Calculated properties

cubic Tc2NbGe (space group Fm-3m) was studied in r2SCAN meta-GGA, where its calculated density equals 10.03 g/cm^3, its cohesive energy equals 6.03 eV per atom and its Fermi-level density of states equals 0.597 per eV per atom. Within HSE06@PBE, Li2CaSiO4 (space group I-42m) is found to have a theoretical direct band gap of 7.697 eV. Within r2SCAN+rVV10, trigonal ReBe2KN4 (space group P3) is found to have a calculated density of 3.87 g/cm^3, an energy relative to the most stable decomposition products of 116 meV per atom and a cohesive energy of 5.10 eV per atom. Within DFT-LDA, monoclinic RhSi (space group P2_1/c) is found to have a theoretical band-gap energy of 0.00 eV. tetragonal NbHfN (space group P4/nmm) was studied in DFT (PBEsol), where its calculated density equals 11.46 g/cm^3, its mean distance to the closest neighbouring atom equals 2.169 Å, its unit-cell edge length a equals 3.261 Å, its lattice parameter c equals 7.781 Å and its avg. NN distance at the Hf site (5 neighbors) equals 2.281 Å. Within B3LYP, cubic Si5Ge3 (space group P-43m) (-1% equibiaxial strain in (110)) is found to have a theoretical band-gap energy of 1.58 eV. Within r2SCAN+rVV10, rhombohedral AlYBr6 (space group R3) is found to have a maximum phonon frequency ω_max at the Gamma point (no NAC) of 302 1/cm, a frequency of the most intense Raman mode in the 120–400 cm⁻¹ range of 168 1/cm, a scattering efficiency S of the strongest band at Raman shifts from 120 to 400 cm⁻¹ of 267.7 10⁻⁹ per cm and steradian, a total Raman scattering efficiency in the 120–400 cm⁻¹ range (excluding LO modes) of 339.9 10⁻⁹ per cm and steradian and an integrated intensity of the strongest Raman peak between 120 and 400 cm⁻¹ relative to the whole spectrum of 62 %. Within DFT (PBEsol), orthorhombic NiCoW2 (space group Pmmm) is found to have a resistivity ρ at 300 K of 11.7 μΩ cm.